Simulation summary

CuPt-ordered In2AsSb in R3m / DFT-PBEsol / unit cell volume (hexagonal axes): 377.0 Å³ / number of atoms in the cell: 12
CoPd2NiGe4 in Pm, no. 6 / MACE-MPA-0 (machine-learned potential) / volume of the conventional unit cell: 119.8 Å³ / number of formula units Z: 1